First-principles data

crystal  symmetry  case  theory  remark  result  expt.
BiRhTiO6  P312  -  r2SCAN  -  nearest neighbours (Ti–O) 1.95 Å; nearest neighbours (Rh–O) 1.99 Å; nearest neighbours (Bi–O) 2.21 Å  -
triclinic CuTi5S10  P-1  -  r2SCAN  -  elastic constant (C45) -1.3 GPa; elastic constant (C46) -3.3 GPa; elastic constant (C56) 19.3 GPa  -
tetragonal La2NbIr3Ge4  P-4m2  -  r2SCAN  -  states at the Fermi level 0.65 per eV per atom  -
Bi6GeTe10  R-3m  -  HSE06 + spin-orbit coupling  -  undoped Seebeck coefficient (300 K) -27 μV/K; undoped Seebeck coefficient (900 K) -10 μV/K  -
rhombohedral Na4ThNp3S8  R-3m  237Np Mössbauer spectrum  r2SCAN  -  isomer shift against NpAl2 (Np) 24 mm/s  -
trigonal Pb3Mg3(TeO6)(PO4)2  P321  -  r2SCAN  -  largest longitudinal e 0.61 C/m²; largest longitudinal d 16.6 pC/N; size of hydrostatic d 0.0 pC/N; largest longitudinal g 59.3 mV m/N; largest thickness coupling k2 1.4 %; largest shear thickness coupling k2 11.1 %  -
tetragonal BaIrZnGa2(1 0 0) slab  P4/mmm  BaGa-terminated, with IrZnGa beneath  r2SCAN  -  work function 2.65 eV  -
rhombohedral Sr3ScRhO6  R-3c  -  r2SCAN  -  mean linear thermal expansion (100 K) 5.6 ppm/K; mean linear thermal expansion (200 K) 9.3 ppm/K; mean linear thermal expansion (300 K) 10.9 ppm/K; mean linear thermal expansion (400 K) 11.6 ppm/K; mean linear thermal expansion (500 K) 12.0 ppm/K; mean linear thermal expansion (700 K) 12.4 ppm/K  -
AlN/AlxGa1−xN (x = 0.625) heterostructure (substrate: AlN(0001))  -  -  HSE06 + spin-orbit coupling  this method failed a lab check: barrier for holes  hole barrier from the first layer into the second -0.300 eV  -
C10H12ClNO3S  P-1  -  r2SCAN+rVV10  -  mean Bader basin volume (C) 10.0 Å³; mean Bader basin volume (H) 6.1 Å³; mean Bader basin volume (O) 17.9 Å³; mean Bader basin volume (N) 13.2 Å³; mean Bader basin volume (S) 5.7 Å³; mean Bader basin volume (Cl) 29.9 Å³  -
C14H20CoN18S2  P-1  -  r2SCAN+rVV10  -  electrons per atom (filled shells, Co 3d) 7.2; band centre from the valence band top (filled shells, Co 3d) -2.01 eV; electrons per atom (filled shells, C 2p) 2.6; band centre from the valence band top (filled shells, C 2p) -5.97 eV; electrons per atom (filled shells, N 2p) 2.9; band centre from the valence band top (filled shells, N 2p) -5.13 eV  -
amorphous (SiO2)0.649(Al2O3)0.196(La2O3)0.155  -  -  r2SCAN+rVV10  a learned potential made the glass  density 3.560 g/cm³; Young's modulus 72.372 GPa; mean coordination of the cations 4.796; mean bond length 1.986 Å; formation energy -3.235 eV/atom  -
hexagonal Zr3RhIr2Ga3  P-62m  -  r2SCAN  -  electrons per atom (filled shells, Ga 4s) 1.1; band centre from the Fermi level (filled shells, Ga 4s) -7.02 eV; electrons per atom (filled shells, Ga 4p) 2.3; band centre from the Fermi level (filled shells, Ga 4p) -3.08 eV  -
Y2Mn3CoSi4  P-4m2  -  PET-OMat-S (machine-learned potential)  -  bulk modulus 125 GPa  -
Sr14Nb6O29  P1  -  r2SCAN  -  electron mass (at 9° from the normal to the bc plane) 2.1 m_e; electron mass (at 8° from b) 5.4 m_e  -
FeO  C2/c  gap: own, wavelength: 633, thickness: 200  r2SCAN+U with independent particles and r2SCAN+U's gap, at long wavelengths  -  long-wave refractive index by independent particles 2.23; long-wave birefringence by independent particles 0.056  FeO (wüstite, Fm-3m): refractive index 2.32 (at 589 nm)
orthorhombic ScMnB4  Pbam  -  r2SCAN  -  volume 8.8 Å³/atom  -
hexagonal ordered Ba0.5Sr0.5  P63/mmc  -  r2SCAN  -  resistivity times mean free path along worst axis 612 ×10⁻¹⁶ Ω m²  -
tetragonal Ba3Y2O5Br2  I4/mmm  -  r2SCAN  -  volume 21.2 Å³/atom  -
B2 NiMn  Pm-3m  +4.5% uniaxial strain along [111], other dimensions held  r2SCAN+SOC  -  net moment 2.42 μB/atom  -
monoclinic Ag3IF3  C2/m  -  r2SCAN  -  states at the Fermi level 0.70 per eV per atom  -
Laves phase CsBi2  -  -  WC  doubtful  density of states within about 0.2 eV of the Fermi level 0.736 states/eV per atom  -
GaN  -  Sn–N complex (Sn_Ga–N_i)  HSE06  -  binding energy (positive if they attract) (Sn_Ga(+1) + N_i(+1) → Sn_Ga–N_i(+2)) -0.90 eV; binding energy (positive if they attract) (Sn_Ga(+1) + N_i(0) → Sn_Ga–N_i(+1)) -0.23 eV; binding energy (positive if they attract) (Sn_Ga(+1) + N_i(-1) → Sn_Ga–N_i(0)) 0.53 eV  -
β-Sr2SiO4  P21/c  Al on Si's site  r2SCAN with HSE06 band edges  -  zero phonon line (electron capture at charge 0) 4.97 eV; relaxation energy (electron capture at charge 0) 1.45 eV; mean phonon energy (electron capture at charge 0) 57 meV; lower bound on the Huang Rhys factor (electron capture at charge 0) 25.4; classical barrier to nonradiative capture (electron capture at charge 0) 2.13 eV; emission peak if radiative (electron capture at charge 0) 3.52 eV  -